We ran DFT-r2SCAN on CoNiBe2 in P4/mmm and found that its density is 6.59 g/cm³, its energy above competing phases is -13 meV/atom, its cohesive energy is 4.59 eV/atom and its states at Fermi level is 0.39 per eV per atom.
We ran r²SCAN+U on Li₄CoO₄ in Cmcm, orthorhombic and found that its density is 2.89 g/cm³.